Computed values

A statistically disordered mixed crystal of Sr0.5Ba0.5NbO3 in Pm-3m was studied in r²SCAN, where its mixing energy equals 0.7 meV/atom, its interaction parameter equals 0.013 eV per shared site, its density equals 6.25 g/cm³ and its volume above Vegard's law equals -0.1 %. A statistically disordered mixed crystal of Nb0.722Ta0.278S3 in P21/m was studied in r2SCAN+rVV10, where its mixing energy equals -2.7 meV/atom, its interaction parameter equals -0.053 eV per shared site, its density equals 4.71 g/cm³ and its volume above Vegard's law equals 0.1 %. A statistically disordered mixed crystal of Cd0.938V0.062S in P63mc was studied in r2SCAN+rVV10, where its mixing energy equals 11.1 meV/atom, its interaction parameter equals 0.379 eV per shared site, its net spin moment equals 0.09 μB/atom, its density equals 4.71 g/cm³ and its volume above Vegard's law equals 0.3 %. A statistically disordered mixed crystal of Y0.35Sc0.65VO4 in I41/a was studied in r²SCAN, where its mixing energy equals 8.2 meV/atom, its interaction parameter equals 0.216 eV per shared site, its density equals 4.45 g/cm³ and its volume above Vegard's law equals 0.1 %. A random alloy of CuAl0.25B0.75Se2 in I-42d was studied in r²SCAN, where its mixing energy equals 22.4 meV/atom, its interaction parameter equals 0.477 eV per shared site, its density equals 5.44 g/cm³ and its volume above Vegard's law equals 0.1 %. A statistically disordered mixed crystal of La0.875Sc0.125VO4 in I41/amd was studied in r²SCAN, where its mixing energy equals 16.3 meV/atom, its interaction parameter equals 0.892 eV per shared site, its density equals 4.54 g/cm³ and its volume above Vegard's law equals 0.1 %. A statistically disordered mixed crystal of In1.5Sc0.5O3 in Ia-3 was studied in r²SCAN, where its mixing energy equals 18.8 meV/atom, its interaction parameter equals 0.251 eV per shared site, its density equals 6.29 g/cm³ and its volume above Vegard's law equals 0.2 %. A statistically disordered mixed crystal of Cr0.25Mn0.75Au4 in I4/m was studied in r²SCAN, where its mixing energy equals 3.2 meV/atom, its interaction parameter equals 0.085 eV per shared site, its net spin moment equals 0.85 μB/atom, its density equals 16.41 g/cm³ and its volume above Vegard's law equals 0.0 %. Within r²SCAN, a statistically disordered mixed crystal of La3Ta0.7Sb0.3O7 in Cmcm is found to have a mixing energy of -0.3 meV/atom, an interaction parameter of -0.015 eV per shared site, a density of 6.96 g/cm³ and a volume above Vegard's law of 0.0 %. A statistically disordered mixed crystal of NbTiAlC in P63/mmc was studied in r²SCAN, where its mixing energy equals -16.8 meV/atom, its interaction parameter equals -0.134 eV per shared site, its density equals 5.26 g/cm³ and its volume above Vegard's law equals -0.2 %. A random alloy of Nb3Te0.5Sb0.5 in Pm-3n was studied in r²SCAN, where its mixing energy equals -10.6 meV/atom, its interaction parameter equals -0.169 eV per shared site, its density equals 9.14 g/cm³ and its volume above Vegard's law equals -0.2 %. Within r²SCAN, a random alloy of Cr0.5Zr0.5B2 in P6/mmm is found to have a mixing energy of 102.8 meV/atom, an interaction parameter of 1.234 eV per shared site, a density of 5.59 g/cm³ and a volume above Vegard's law of 2.6 %.